Calculated properties

When SrAg2F8 (space group No. 97) is calculated with r2SCAN, the largest clamped film e31f is 0.04 C/m² and the largest harvesting figure is 0 GPa.